Calculations on Pa3O8 (space group P-62m, No. 189) with r2SCAN yield a calculated band gap of 0.00 eV.
Calculations on Sr2CrTaO6 (space group P4/mbm, No. 127) (ferromagnetic (100) planes stacked antiferromagnetically) with WC (remark: doubtful: the gap is so narrow that the bands may be crossed or inverted) yield a calculated band gap of 0.03 eV.
Calculations on NaAg4Br5 (space group I4/mmm, No. 139) (biaxially strained by +1.6% in the (001) plane) with PBEsol yield a calculated band gap of 0.70 eV.
With r2SCAN, we obtain for Rb2InGaF6 (space group R-3, No. 148) a calculated band gap of 3.89 eV.
Calculations on La2ThPuSe4 (space group P2/m) with HSE06 yield a calculated band gap of 0.00 eV.
With HSE06, we obtain for TlMgVO4 (space group F-43m) a calculated band gap of 5.02 eV.
With HSE06, we obtain for Cs4Ag3SrF12 (space group Im-3m) a calculated band gap of 1.17 eV.
Calculations on Li4ZnN3H3 (space group Imm2, No. 44) with HSE06 yield a calculated band gap of 3.49 eV.
Calculations on Ti3VIr2 (space group P-3m1, No. 164) with r2SCAN yield a calculated band gap of 0.00 eV.
With HSE06, we obtain for Sr6Mg7H26 (space group C2/m, No. 12) a calculated band gap of 3.94 eV.
With HSE06, we obtain for Mn2Si3O8 (space group P-1) a calculated band gap of 4.83 eV.
Calculations on the lanthanum vanadite (100) surface (space group Pnma, No. 62) (11.0 Å thick film) with HSE06 (remark: not the ground state; doubtful) yield a calculated band gap of 1.90 eV. In experiments on bulk LaVO3 (Pnma), the optical gap is 1.0 eV (indirect absorption edge, approximate).
Calculations on Zn2SnGeP4 (space group I-4) with DD-r²SCANH with spin-orbit coupling yield a calculated band gap of 1.84 eV.
Calculations on K3Sc3TiS8 (space group R-3m) with HSE06 yield a calculated band gap of 2.00 eV.
With HSE06, we obtain for thortveitite-type Mg2As2O7 (space group C2/m) (-1% uniaxial strain along [010]) a calculated band gap of 5.41 eV.
With r2SCAN, we obtain for Ca3Pd4In4 (space group Immm) a calculated band gap of 0.00 eV.